Simulation summary

Crystal & Symmetry & Functional & Remark & Result \\
\hline
Hf2Zr2TaNbN6 & C2 & DFT-PBEsol & - & unit cell volume 268.7 Å³; number of formula units Z 2 \\
Cr$_4$Ta$_4$TiHf$_3$ & P2/m & SevenNet-0 (machine-learned potential) & - & cell volume 203.0 Å³; number of formula units Z 1; volume per atom 16.92 Å³ \\
NiAs-type SnPt & P6$_3$/mmc & PW91 & - & volume of the unit cell (Z = 2) 84.25 Å³ \\
Cd$_4$BeMgS$_6$ & Cm & DFT (r2SCAN) & - & volume of the conventional unit cell (Z = 2) 544.7 Å³ \\
Ag$_5$PS$_4$Cl$_2$ & Amm2 & DFT (r2SCAN) & - & volume of the conventional unit cell (Z = 2) 517.2 Å³ \\
InCu$_2$Pd$_5$ & P4/mmm & DFT (r2SCAN) & - & unit-cell volume 116.9 Å³; number of atoms in the cell 8 \\
Ga$_4$PAs$_2$Sb & Pmm2 & PET-OMat-S (machine-learned potential) & - & unit-cell volume 195.7 Å³; number of atoms in the cell 8 \\
α′-InAg$_3$ & Pm$\bar{3}$m & revPBE+D3(BJ) & - & cell volume V (Z = 1) 70.08 Å³ \\
In$_4$P$_3$As & Cm & PET-MAD-S 1.6 (machine-learned potential) & - & volume of the conventional unit cell 422.1 Å³; number of formula units Z 2 \\
V72Ge23AsN24 & Fmm2 & DFT (r2SCAN) & - & cell volume V (480 atoms) 5654 Å³ \\
Ge4Sn4S2Te5Se & P2/m & SOGGA & - & cell volume (16 atoms) 403.7 Å³ \\
CaMnF6 & R-3m & PET-OMat-S (machine-learned potential) & - & unit cell volume (hexagonal axes, Z = 3) 292.7 Å³ \\
AgSbS$_3$ & C2/m & DFT-PBEsol & - & volume of the conventional unit cell (Z = 4) 475.9 Å³; volume per atom 23.80 Å³ \\
Zn2NCl & Pna21 & DFT (r2SCAN) & - & conventional cell volume (16 atoms) 270.1 Å³ \\
Pd$_3$Y$_2$Mg & P4/mmm & PET-OMat-S (machine-learned potential) & - & unit cell volume (6 atoms) 119.9 Å³; volume per atom 19.99 Å³ \\
gamma-tungsten trioxide & - & hybrid DFT (HSE06) & doubtful & volume of the unit cell 441.4 Å³; number of formula units Z 8 \\
Tm4B3C4 & P-1 & DFT (r2SCAN) & - & conventional cell volume (Z = 1) 142.0 Å³ \\
Al$_3$RhRu$_2$ & P4/mmm & PET-OMat-S (machine-learned potential) & - & unit cell volume 81.23 Å³; number of formula units Z 1 \\
Fe3Co3Ni & R3m & DFT-PBEsol & - & volume of the conventional unit cell (hexagonal axes, 21 atoms) 224.7 Å³; volume per atom 10.70 Å³ \\
Sb$_2$SeTe$_2$ & R3m & PBE+D3(BJ) & - & cell volume V (hexagonal axes) 443.0 Å³; number of formula units Z 3 \\
Hf$_2$PS$_2$ & P$\bar{3}$m1 & r2SCAN+rVV10 & - & cell volume (5 atoms) 103.1 Å³ \\
Fe$_2$Pb$_3$F$_{10}$ & Immm & DFT (r2SCAN) & - & conventional cell volume (30 atoms) 432.0 Å³ \\
Ta$_2$Te$_3$ & P2$_1$/m & r2SCAN+D3(BJ) & - & volume of the unit cell 259.8 Å³; number of atoms in the cell 10 \\
GaLuO & R$\bar{3}$ & DFT (r2SCAN) & - & unit cell volume (hexagonal axes, 216 atoms) 3406 Å³ \\
Mo$_2$InKO$_8$ & R$\bar{3}$ & DFT (r2SCAN) & - & volume of the conventional unit cell (hexagonal axes) 572.0 Å³; number of atoms in the cell 36 \\
MoTa & Cmmm & PET-OMat-S (machine-learned potential) & - & unit cell volume (Z = 2) 67.65 Å³ \\
AgAu$_4$ & P$\bar{1}$ & EAM (force field) & - & conventional cell volume 84.37 Å³; number of formula units Z 1 \\
LiSr2AgP2 & P-6m2 & MACE-MPA-0 (machine-learned potential) & - & unit-cell volume (Z = 1) 138.3 Å³; volume per atom 23.05 Å³ \\
Bi$_2$O$_6$C$_4$ & C2/m & DFT (r2SCAN) & - & unit-cell volume 338.4 Å³; number of formula units Z 2 \\
wurtzite BAs & P63mc & PET-OMat-S (machine-learned potential) & - & cell volume (Z = 2) 56.02 Å³ \\
Ga$_2$In$_3$P$_3$As$_2$ & Cm & DFT-PBE & - & unit cell volume 509.0 Å³; number of atoms in the cell 20; volume per atom 25.45 Å³ \\
Zn$_4$Pt$_3$ & R$\bar{3}$m & SevenNet-l3i5 (machine-learned potential) & - & unit cell volume (hexagonal axes, 21 atoms) 338.3 Å³ \\